| Formula | Space group | Method | Result |
|---|---|---|---|
| AgSr3 | Cmcm, no. 63 | DFT (r2SCAN) | cell volume (16 atoms) 692.0 Å³ |
| TaMo3Se8 | P-3m1, no. 164 | rev-vdW-DF2 | cell volume 248.2 Å³; number of formula units Z 1 |